Crystal, Symmetry, Theory, Remark, Result
HfO6SnZn2, #14, DFT (r2SCAN), -, cell volume 222.6 Å³; number of atoms in the cell 20; volume per atom 11.13 Å³
Cl5CoFSn, #1, DFT-PBEsol, -, cell volume (8 atoms) 166.8 Å³
monoclinic germanium phosphide, -, DFT (r2SCAN), -, cell volume (Z = 12) 547.4 Å³; volume per atom 22.81 Å³
C10H4Br2N4S4, #14, PET-OMat-S+D3(BJ) (machine-learned potential), doubtful: it relaxed to a cell whose proportions differ from the given one's by over 8%, cell volume (Z = 2) 720.2 Å³
Al3Sn, #139, PET-OMat-S (machine-learned potential), -, cell volume (8 atoms) 157.9 Å³; volume per atom 19.74 Å³
body-centered cubic gold, -, DFT (LDA), -, cell volume 33.85 Å³; number of atoms in the cell 2
rubidium tellurate, #139, MACE-MPA-0 (machine-learned potential), -, cell volume 239.7 Å³; number of formula units Z 2
magnesium metastannate, #63, MS0, -, cell volume (Z = 4) 216.9 Å³; volume per atom 10.85 Å³
K2AuBr2Cl2, Cmmm, MS-PBEl, -, cell volume 492.9 Å³; number of formula units Z 2; volume per atom 35.20 Å³
AlFeH2O4, #6, r²SCAN+rVV10, -, cell volume (Z = 1) 61.12 Å³
Mg2Cd3TeS4, Cmc21, DFT (r2SCAN), -, cell volume 1035 Å³; number of atoms in the cell 40
SrAlSiN3, P21, HSE06+D3, -, cell volume 142.2 Å³; number of formula units Z 2
Li2LaAs2, P-3m1, DFT (r2SCAN), -, cell volume (Z = 1) 116.2 Å³
InVSi2S2, P4mm, DFT-PBE, -, cell volume 100.9 Å³; number of formula units Z 1; volume per atom 16.81 Å³
Ho2Mn2O7, Fd-3m, r²SCAN+U, -, cell volume 963.6 Å³; number of atoms in the cell 88; volume per atom 10.95 Å³
galena (PbS), Fm-3m, DFT-PBEsol, -, cell volume (Z = 4) 205.7 Å³
C11H13FO4, #5, r²SCAN+rVV10, -, cell volume (116 atoms) 977.9 Å³
HfGeO4, I41/a, SevenNet-0+D3(BJ) (machine-learned potential), -, cell volume (Z = 4) 248.9 Å³
chalcopyrite lithium gallium telluride, -, B3LYP, -, cell volume (Z = 4) 502.6 Å³; volume per atom 31.41 Å³
BC3Ti4, #8, DFT (r2SCAN), -, cell volume (16 atoms) 156.7 Å³; volume per atom 9.791 Å³
Ba2O3Zn, #71, r²SCAN+D3(BJ), -, cell volume (Z = 2) 201.3 Å³
BaFeLa2O6, #148, DFT-PBEsol, -, "cell volume (hexagonal axes, Z = 3) 438.8 Å³"
Hg4SSeTe2, Pmm2, DFT-PBE, -, cell volume (8 atoms) 208.8 Å³
Al2Mo5Ru, #115, DFT-PBEsol, -, cell volume 117.5 Å³; number of formula units Z 1; volume per atom 14.69 Å³